DFT results

Ni$_{6}$TaTe$_{2}$ (space group I4mm) by r2SCAN → cell volume V (18 atoms) 266.2 Å³
CdCN$_{2}$ (space group R$\bar{3}$m) by vdW-DF3-opt1 → cell volume V (hexagonal axes) 156.3 Å³, number of atoms in the cell 12